Simulation summary

Al3NPAs (#156)
functional: PET-OMat-S+D3(BJ) (machine-learned potential)
unit cell volume: 104.2 Å³
number of atoms in the cell: 6

KCdP (#194)
functional: HSEsol
unit cell volume: 162.7 Å³
number of atoms in the cell: 6